Calculated properties

formula; space group; method; calculated Eg^dir − Eg (TASK) [eV]
BaCuScS3; Cmcm; TASK; 0.15